Calculated properties

KCaYBr$_{6}$ (space group P$\bar{3}$1c) by r2SCAN+rVV10 → conduction-band density-of-states effective mass 8.6 m_0, CB effective density of states at 300 K 6.3e+20 per cm³, energy separation to the next conduction band 0.00 eV, hole effective mass m$_{p}$* 3.4 m_0, m$_{dh}$* 8.5 m_0, valence band effective density of states N$_{v}$ at 300 K 6.2e+20 per cm³
Po$_{3}$Se$_{4}$ (space group P3$_{1}$21) by r2SCAN+rVV10 → ρ 7.47 g/cc, energy relative to competing phases 9 meV atom⁻¹, cohesive energy of the solid 2.65 eV/atom
Mg$_{6}$Ag$_{5}$Ge (space group P2/m) by r2SCAN → interband ε$_{2}$ at 3 eV 5.9, interband ε$_{2}$ at 5 eV 2.7
LaMnRuC$_{2}$ (space group I$\bar{4}$m2) by r2SCAN → μ_0M_s 0.40 T, spin polarization at E$_{F}$ -26 %
Ca$_{6}$Sn$_{2}$NF (space group Fm$\bar{3}$m) by B3PW91 → atomic volume 23.7 A^3/atom
Cd$_{2}$HgS$_{3}$ (space group Imm2) by vdW-DF → calculated min. direct gap 0.535 eV
Zr3RhIrIn3 (space group P-6), 193Ir Mössbauer spectrum by r2SCAN → Ir isomer shift relative to Ir metal 1.75 mm/s
BaCuGe$_{3}$, (100)-oriented film, ≈9-Å-thick layer with the outermost Cu substituted by Au, indices in the ordered crystal's lattice basis by r2SCAN (remark: doubtful) → mean density of states in a window of roughly ±0.2 eV centred on E$_{F}$ 0.257 states/eV per atom
Bi$_{2}$In$_{2}$Se$_{5}$ (space group P$\bar{3}$m1) by r2SCAN+rVV10 → distance between the nearest bismuth and selenium atoms 2.85 Å, distance between the nearest indium and selenium atoms 2.91 Å
Gd$_{3}$Y$_{13}$O$_{24}$ (space group C2), 600 K by r2SCAN → κ$_{lat}$ (a axis) 5.0 W/m·K, κ$_{L}$,b 4.9 W/m·K, lattice thermal conductivity κ$_{l}$ in the c direction 5.0 W/m·K
CaDy$_{3}$CrMn$_{3}$B$_{16}$ (space group Pm) by r2SCAN → ρ 6.54 g/cc, energy relative to competing phases 12 meV atom⁻¹
Co$_{2}$Al$_{9}$ (space group P2$_{1}$/c) by r2SCAN → average phonon frequency of the Co atoms 233 cm-1, average phonon frequency of the Al atoms 259 cm-1
Sc$_{7}$Bi (space group Fm$\bar{3}$m) by r2SCAN → magnetic moment per atom 0.39 μ_B/atom
ScHfTaO$_{6}$ (space group P4$_{2}$nm) by MACE-MPA-0+D3(BJ) (machine-learned potential) → lowest optical phonon frequency at Γ (imaginary shown as negative) 66.63 cm-1
NaCoAsCl6 (space group P312) by r2SCAN+U shifted to the HSE06 gap → direct absorption edge (α = 1 μm⁻¹) 3.70 eV, calculated absorption onset relative to the band gap 0.00 eV, direct absorption edge (α = 10 μm⁻¹) 3.77 eV, direct contribution to the absorption coefficient at 589 nm 0.00 per μm, photovoltaic efficiency limit of a 0.5 μm film from direct optical transitions 0.5 %
Al7C3N3 (space group P63mc) by r2SCAN → distance between the nearest aluminum and nitrogen atoms 1.81 Å, distance between the nearest aluminum and carbon atoms 1.90 Å
ErRhIn (space group P$\bar{6}$2m) by r2SCAN → interband ε$_{2}$ at 3 eV 13, interband ε$_{2}$ at 5 eV 6.9
SrNi$_{3}$ (space group Pmmn) by r2SCAN → orbital-resolved DOS at E$_{F}$ for Sr 4d (eV⁻¹ per Sr atom) 0.18, orbital-resolved DOS at E$_{F}$ for Ni 3d (eV⁻¹ per Ni atom) 0.73
NiAs-type nickel(II) telluride, (10$\bar{1}$0) facet, Te termination above 2 Ni by r2SCAN → half the trace of the surface stress tensor (tensile positive) 2.6 N/m
Sc$_{3}$Pd$_{3}$In$_{2}$Sn (space group Amm2) by r2SCAN → orbital-resolved DOS at E$_{F}$ for Sc 3d (eV⁻¹ per Sc atom) 0.74, orbital-resolved DOS at E$_{F}$ for Pd 4d (eV⁻¹ per Pd atom) 0.10, orbital-resolved DOS at E$_{F}$ for In 5s (eV⁻¹ per In atom) 0.015, orbital-resolved DOS at E$_{F}$ for In 5p (eV⁻¹ per In atom) 0.31, orbital-resolved DOS at E$_{F}$ for Sn 5s (eV⁻¹ per Sn atom) 0.020, orbital-resolved DOS at E$_{F}$ for Sn 5p (eV⁻¹ per Sn atom) 0.26
BaSrSi (space group Pnma) by DD-RSH-CAM with spin-orbit coupling → calculated lowest direct band-to-band transition energy minus band gap in DD-RSH-CAM 0.00 eV
PbCdMn$_{2}$Br$_{8}$ (space group P2/m) by r2SCAN+U+rVV10 → atomic volume 29.2 A^3/atom
SrAs2 (space group P21/m) by r2SCAN+rVV10 → Fermi-level density of states 0.050 per eV per atom
Ti$_{4}$CoNi$_{8}$Al$_{3}$ (space group P4/mmm), pressure: 8 GPa by PBEsol → atomic volume 11.7 A^3/atom